Calculated properties

According to HSE06 hybrid DFT, Hg2ZnTe3 (#9) has a calculated band gap of 0.58 eV.
According to G0W0 with spin-orbit coupling, CaGeN2 (I-42d) has a calculated band gap of 4.33 eV.
At the HSE06 hybrid DFT level, Fr2SnAt2Cl2 (#139) shows a calculated band gap of 2.05 eV.
According to r2SCAN meta-GGA, the Ni3AuBi8(0001) surface (#148) (11.2 Å thick film) has a calculated band gap of 0.00 eV.
At the r2SCAN meta-GGA level, CeAuSn (#186) shows a calculated band gap of 0.11 eV.
At the HSE06 hybrid DFT level, CaDy2Ta2WN6 (#63) (remark: 4f levels left out) shows a calculated band gap of 0.59 eV.
At the HSE06 hybrid DFT level, MgAu6Ge (#123) shows a calculated band gap of 0.00 eV.
At the HSE06 hybrid DFT level, Li3La5Ti6Nb2O26 (P2) shows a calculated band gap of 3.66 eV.
According to HSE06 hybrid DFT, LaYV2O8 (#119) (at a pressure of 6 GPa) has a calculated band gap of 4.62 eV.
According to HSE06 hybrid DFT, Mg2Zn3CdSe2Te4 (#5) has a calculated band gap of 2.07 eV.
At the HSE06 hybrid DFT level, LaYSe3 (Pnma) shows a calculated band gap of 1.19 eV.
At the PBEsol+SOC level, Zr3AuZn2 (#99) shows a calculated band gap of 0.00 eV.
At the r2SCAN meta-GGA level, KEuVO4 (#63) shows a calculated band gap of 0.05 eV.
At the HSE06 hybrid DFT level, Ca4NiO6 (R-3c) shows a calculated band gap of 3.03 eV.
According to HSE06 hybrid DFT, C9H7BrCuN3O2 (#2) has a calculated band gap of 2.28 eV.
At the LDA (VWN) level, ZnHfN2 (#156) shows a calculated band gap of 2.16 eV.